Zr$_{2}$Ir$_{3}$Cd$_{2}$ in R-3m, -2.4% uniaxial strain along [1-100] / r2SCAN+SOC / computed VBM–CBM gap 0.00 eV
CdH2F4 in Fddd / DFT-HSE06 / computed VBM–CBM gap 7.02 eV
Mg$_{2}$SbO$_{2}$(AsO$_{4}$) in Cmcm / DFT-HSE06 / computed VBM–CBM gap 4.39 eV
elpasolite-type Cs$_{2}$NaAlF$_{6}$, (110) face, 9.1 Å film / DFT-PBEsol / computed VBM–CBM gap 5.41 eV
MgFePt2 in P4/mmm / DFT-HSE06 / computed VBM–CBM gap 0.00 eV
Au3Cu in Pm-3m, +2% biaxial strain in the (111) plane / DFT-HSE06 / computed VBM–CBM gap 0.00 eV; vs experimental value: unstrained Au3Cu (ordered L1_2, Pm-3m): band gap = 0 eV (metallic, no gap)
monoclinic Eu1 O4 Ta1 in C2/c / GAM / computed VBM–CBM gap 0.00 eV
Ca2CuAu3Ga4 in P-4m2 / DFT-r2SCAN / computed VBM–CBM gap 0.00 eV
CaZnO$_{2}$ in P3$_{1}$21 / DFT-HSE06 / computed VBM–CBM gap 4.05 eV
HfZnAl$_{2}$ in I4/mmm / DFT-HSE06 / computed VBM–CBM gap 0.00 eV
TlGaMo$_{2}$O$_{8}$ in P-3m1 / DFT-r2SCAN / computed VBM–CBM gap 4.40 eV
Ba3RuO5 in Immm / DFT-HSE06 / computed VBM–CBM gap 0.00 eV
RbSn$_{2}$BrCl$_{4}$ in I4/mcm / DFT-HSE06 / computed VBM–CBM gap 3.37 eV
Tl$_{3}$VO$_{4}$ in Imm2 / GW (G0W0@HSE06) (remark: doubtful: the step to a band edge, which was taken from another method's bands, may not hold here) / computed VBM–CBM gap 3.76 eV
KAgF3 in Pnma / DFT-HSE06 / computed VBM–CBM gap 2.02 eV
BaSr$_{5}$SPo$_{3}$Te$_{2}$ in Cm / DFT-HSE06 / computed VBM–CBM gap 2.19 eV
ordered Mg$_{0.6}$Zn$_{0.2}$Cd$_{0.2}$ in Imm2, at 1 GPa / DFT-HSE06 / computed VBM–CBM gap 0.00 eV
Ca$_{8}$In$_{15}$SbO$_{32}$ in Cm, no spin / r2SCANh / computed VBM–CBM gap 2.10 eV
K3Cu3As2 in R-3m / DFT-HSE06 / computed VBM–CBM gap 2.06 eV
CS$_{2}$ in P4$_{2}$/mnm / DD-RSH-CAM / computed VBM–CBM gap 5.88 eV
VNbW$_{2}$C$_{2}$ in Pm / HISS / computed VBM–CBM gap 0.00 eV
ScTa(PO$_{4}$)$_{2}$(SO$_{4}$) in Cc / DFT-HSE06 / computed VBM–CBM gap 4.93 eV
La2CuPtO6 in C2/m / DFT-HSE06 / computed VBM–CBM gap 2.84 eV
NaTlSn$_{2}$Se$_{4}$ in P2/m / DFT-HSE06 / computed VBM–CBM gap 0.00 eV
LaHfNbO$_{6}$ in P-31c, -0.5% biaxial strain in the (0001) plane / DFT-HSE06 / computed VBM–CBM gap 5.43 eV
Mn$_{2}$F$_{7}$ in P-1 / DFT-HSE06 / computed VBM–CBM gap 4.22 eV
La5Zn3 in P4/mmm / DFT-r2SCAN / computed VBM–CBM gap 0.00 eV
Hf$_{2}$ZrScNb$_{4}$ in Cmm2, Cmm2 order with 67% unlike pairs / DFT-PBEsol / computed VBM–CBM gap 0.00 eV
CaLaIrGa in Amm2 / BLYP / computed VBM–CBM gap 0.00 eV
TlSeS in P2$_{1}$/c / HLE17 (remark: doubtful: the cell's symmetry or starting geometry may have kept it from a lower structure) / computed VBM–CBM gap 0.74 eV
Ag2GeS2Te in Cmc21, +4.5% shear strain between [010] and [001] / PBEsol+D3(BJ) / computed VBM–CBM gap 0.36 eV
ZnHfN$_{2}$ in P3m1, at 5 GPa / DFT-r2SCAN / computed VBM–CBM gap 2.71 eV